At the r2SCAN+rVV10 level, BaAg2SiS4 (I222, No. 23) shows a cell volume V of 362.4 Å³ and a number of formula units Z of 2.

According to GGA-PBE, hcp thallium has a volume of the unit cell of 62.18 Å³ and a number of atoms in the cell of 2.

According to MACE-MPA-0+D3(BJ) (machine-learned potential), MgZnSiO4 (Cm, No. 8) has a unit-cell volume (Z = 2) of 144.8 Å³ and a volume per atom of 10.34 Å³.

At the MACE-MPA-0 (machine-learned potential) level, ZrAgCuSn (F-43m) shows a volume of the conventional unit cell of 296.0 Å³, a number of formula units Z of 4 and a volume per atom of 18.50 Å³.

At the r²SCAN level, RhZrNb2Se6 (P6322) shows a conventional cell volume (20 atoms) of 413.4 Å³ and a volume per atom of 20.67 Å³.

At the SevenNet-0 (machine-learned potential) level, Ba3O2Se (P-3m1, No. 164) shows a volume of the unit cell (Z = 1) of 158.5 Å³ and a volume per atom of 26.41 Å³.

According to PET-MAD-S 1.6 (machine-learned potential), magnesium sulfide (MgS) (P3m1, No. 156) has a unit cell volume of 908.1 Å³ and a number of atoms in the cell of 40.

According to GGA-PBEsol, Cs2K3AuO2Te (P-4m2, No. 115) has a conventional cell volume of 296.1 Å³ and a number of atoms in the cell of 9.